Computed values

Cr(BF4)F (space group C2) by r²SCAN+U -> unit cell volume 165.9 Å³, number of formula units Z 2
Sr4Ti3Nb2O15 (space group R-3m) by r2SCAN meta-GGA -> cell volume (hexagonal axes) 909.4 Å³, number of formula units Z 3
YSbSe3 (space group Immm) by MACE-MPA-0 (machine-learned potential) (remark: doubtful: it relaxed to a cell whose proportions differ from the given one's by over 8%) -> cell volume (20 atoms) 588.7 Å³
NbRuFeIn (space group F-43m) by HSE12s -> volume of the unit cell (16 atoms) 240.9 Å³
Cu4ScGa3O8 (space group P-3m1) by DFT (PBEsol) -> volume of the conventional unit cell (16 atoms) 181.8 Å³
FePd3 (space group R-3m) by optPBE-vdW -> volume of the unit cell (hexagonal axes) 178.0 Å³, number of atoms in the cell 12
LiBaSrCuO4 (space group Pmmm) by PBEsol+U -> volume of the conventional unit cell (8 atoms) 111.0 Å³
Ga3Al2P5 (space group Imm2) by PBEsol+D3(BJ) -> unit cell volume 402.0 Å³, number of atoms in the cell 20
Sr2DyMoO6 (space group P21/c) by HSE06 hybrid DFT -> volume of the conventional unit cell 276.6 Å³, number of formula units Z 2
HgHfF6 (space group R-3) by r2SCAN meta-GGA -> unit cell volume (hexagonal axes) 390.5 Å³, number of formula units Z 3, volume per atom 16.27 Å³
MgSiSb2 (space group Pna21) by DFT (PBEsol) -> volume of the conventional unit cell (16 atoms) 481.3 Å³
TiSiO4 (space group P63mc) by PBEsol+U -> volume of the conventional unit cell (12 atoms) 249.5 Å³
CsRb2K2LiBi2 (space group R-3m) by HSE06 hybrid DFT -> cell volume V (hexagonal axes) 1033 Å³, number of atoms in the cell 24
Sn3Ge2Si9 (space group R3m) by PET-OMat-S (machine-learned potential) -> volume of the unit cell (hexagonal axes) 996.0 Å³, number of formula units Z 3
TiW (space group P4/mmm) by DFT (PBEsol) -> unit cell volume (2 atoms) 31.96 Å³
CsRe2P2 (space group I4/mmm) by r²SCAN+rVV10 -> unit cell volume (Z = 2) 221.8 Å³, volume per atom 22.18 Å³